Simulation summary

Task: estimate the r2SCAN+rVV10 result for NpTe (neptunium monotelluride) in Fm-3m.
Answer: magnetization M 0.00 Bohr magnetons per atom

Q: What does revPBE+D3 give for CrS in C2/c (remark: D3 may have made this false; in its own antiferromagnetic order)?
A: The magnetization M is 0.00 Bohr magnetons per atom.